## Cs2Li2TiO4 in P-1, No. 2
G0W0 with the Bethe-Salpeter equation (from r²SCAN) results
remark: estimated for the indirect exciton, with the direct one at 5.29 eV
calculated G0W0+BSE optical gap: 5.17 eV

## ScRu2Sn in P4/mmm, No. 123
r2SCAN results
number of electrons in occupied 3d states per Sc atom: 1.7
occupied Sc 3d band center relative to the Fermi level: -1.78 eV
number of electrons in occupied 4d states per Ru atom: 7.6
occupied Ru 4d band center relative to the Fermi level: -1.74 eV
number of electrons in occupied 5s states per Sn atom: 1.2
occupied Sn 5s band center relative to the Fermi level: -8.25 eV

## Zr2IrCo in R-3m, No. 166, +1.5% shear, axes [110] and [001]
BEEF-vdW results
electronic density of states near the Fermi level (within about 0.4 eV): 0.719 states/eV per atom
maximum local spin moment: 1.209 μ_B

## Li5Nb6O18 in P1, No. 1
r2SCAN results
C45: 1.2 GPa
C46: 2.3 GPa
C56: -0.1 GPa

## Ti5NbFe4 in P4/mmm, No. 123
r2SCAN results
principal EFG component Vzz at the Nb site: -0.38 ×10²¹ V/m²
niobium electric field gradient (EFG) asymmetry parameter: 0.00
abs(CQ) for Nb: 2.91 MHz
highest NQR transition frequency for Nb: 0.485 MHz

## Na2HfSi2O7 in P-1, (1-10) surface
band alignment in G0W0 (on r²SCAN's bands) results
surface ionisation potential of the most stable crystal face from one-shot GW: 8.32 eV
surface G0W0 electron affinity: 0.41 eV

## RaF4 in R-3m, No. 166
r2SCAN results
number of electrons in occupied 2p states per F atom: 5.4
centroid of the occupied F 2p PDOS (E_VBM = 0): -1.78 eV

## CdCN2 in R-3m, neutral Cd vacancy, Cd-rich
r2SCAN results
formation energy of the unrelaxed defect: 4.63 eV
total moment difference (final − initial): 0.0 μ_B

## Ru/BP(110) interface
r2SCAN results
γ_int: 1.77 J/m2

## BaPdSb2 in Cmcm, No. 63
PET-MAD-S 1.6 (machine-learned potential) results
ΔHf: -0.9 eV/atom

## U2Mn2C3 in C2/m, No. 12
r2SCAN results
interband part of Im ε(ω) at a photon energy of 0.5 eV: 67
interband part of Im ε(ω) at a photon energy of 0.75 eV: 64
interband part of Im ε(ω) at a photon energy of 1 eV: 50
interband part of Im ε(ω) at a photon energy of 1.25 eV: 42
interband part of Im ε(ω) at a photon energy of 1.5 eV: 34
interband part of Im ε(ω) at a photon energy of 2 eV: 24

## CaLaAuZn in F-43m, No. 216
AM05 results
lowest optical-branch frequency at the BZ center (negative for an imaginary mode): 64.75 cm-1

## Lu15ScO24 in C2, No. 5
r2SCAN results
remark: signs depend on the cell's orientation
ionic Pockels coefficient r43: -0.19 pm/V
ionic Pockels coefficient r32: -0.18 pm/V
ionic Pockels coefficient r22: 0.07 pm/V
ionic Pockels coefficient r61: 0.06 pm/V
ionic Pockels coefficient r41: -0.07 pm/V
ionic Pockels coefficient r63: -0.04 pm/V

## RbNaTiBr6 in P312
r²SCAN+rVV10 results
first-neighbor distance r(Ti–Br): 2.52 Å
first-neighbor distance r(Na–Br): 2.90 Å
first-neighbor distance r(Rb–Br): 3.36 Å

## Sr3Sn2O7 in I4/mmm
r2SCAN results
electron DOS effective mass: 0.35 m_0
conduction-band effective DOS at 300 K: 5.3e+18 cm⁻³
energy distance from the lowest conduction band to the next: 2.05 eV
mh*: 1.9 m_0
effective hole mass for density of states calculations: 3.2 m_0
NV (300 K): 1.5e+20 cm⁻³

## P63/mmc Pr(0001) on Pnnm CaBr2(010)
r²SCAN+rVV10 results
remark: this method failed a lab check: work of separation
work of separation: 0.733 J/m2

## MgMnNi4Au2N2 in I4/mmm, No. 139
MACE-MPA-0 (machine-learned potential) results
remark: not the ground state
ΔHf: -0.2 eV/atom

## LaSnSe in I4/mmm, No. 139
r2SCAN results
calculated band-gap energy: 0.0 eV

## thallium metavanadate (TlVO3) in Pbcm, No. 57, (010) facet
r2SCAN results
surface energy per unit area: 0.2 J/m2

## CsRb3Na8 in P3m1
r2SCAN results
average net Bader charge per Cs atom: 0.49 e
average net Bader charge per Rb atom: 0.55 e

## PbTcO4Cl in Pmn21
r2SCAN results
electron effective mass along [001]: 3.2 m_0
a-axis electron effective mass: 5.7 m_0
electron effective mass along [010]: 6.3 m_0

## lead(II) iodate (Pb(IO3)2) in P21, No. 4
r²SCAN+rVV10 results
bulk modulus B: 36 GPa

## Hf2TiS6 in C2/m, No. 12, vanadium substitutional on Hf
r²SCAN+rVV10 with HSE06 band edges results
no. of unpaired e⁻ (charge +1): 0.00
no. of unpaired e⁻ (charge 0): 1
no. of unpaired e⁻ (charge -1): 2

## SrCa6Zn2 in C2/m, No. 12
r2SCAN results
C46: -3.0 GPa

## Rh2MnGe in P4/mmm, No. 123
r2SCAN results
m(Rh): 0.43 μ_B
m(Mn): 3.97 μ_B
m(Ge): -0.03 μ_B

## Cr2AlB in P63/mmc, No. 194, +1.6% [11-20] uniaxial strain
HSE06 results
mean atomic volume: 11 Å3/atom

## ZnNiTcO4 in P1, No. 1
r²SCAN+U results
total magnetic moment per atom: 0.0 μB/atom

## BaSrAg2Bi2 in P-3m1, No. 164
r²SCAN+rVV10 results
C11: 102 GPa
C12: 37.4 GPa
C13: 21.1 GPa
C33: 47.9 GPa
C44: 25.0 GPa
C14: 4.9 GPa

## platinum ditelluride (PtTe2) in Pnnm, No. 58
HISS results
lowest optical-branch frequency at the BZ center (negative for an imaginary mode): 36.06 cm-1

## Mg4Pd5Au4 in I4/m, No. 87
r2SCAN results
unscreened Drude plasma frequency ħω_p: 5.29 eV
unscreened plasma energy (minimum over polarisation directions): 5.13 eV
LSPR quality factor −ε′/ε″ (λ = 633 nm): 0.70
solar absorptance αs (opaque): 32 %
visible light transmittance of a 10 nm film: 31 %
width of the hyperbolic region: 0.00 eV

## Sr3CaNi2W2O12 in P1
r²SCAN+U and HSE06 results
remark: signs depend on the cell's orientation
piezo coefficient d11: -1.2 pC/N
piezo coefficient d12: -0.6 pC/N
piezo coefficient d13: 1.7 pC/N
piezo coefficient d14: 0.4 pC/N
piezo coefficient d15: 1.1 pC/N
piezo coefficient d16: -1.4 pC/N

## La2Sc2Sn2O in I4/mmm, No. 139
r2SCAN results
absolute value of the spin moment μS at the La site (SOC included): 0.18 μ_B
net spin magnetisation including spin-orbit coupling: 1.77 μB per formula unit